Calculated properties

## Mg2HgTe3 [No. 9], tellurium antisite on the mercury site (Te_Hg), under the most favorable growth conditions for the defect
r2SCAN+rVV10 with HSE06 band edges results
defect formation energy at mid-gap: 1.65 eV

## Cs3Ag2NpBr9 [No. 164]
hybrid DFT (HSE06) results
calculated minimum direct energy gap: 1.32 eV

## Co8Pt [No. 139], (301) surface plane
DFT (r2SCAN) results
electron work function: 5.03 eV

## SrIn6Sn2 [No. 123]
DFT (r2SCAN) results
CIE L*: 90
a* (CIELAB colour): 0.00
b* value: 0.00
chroma (C*_ab): 0.00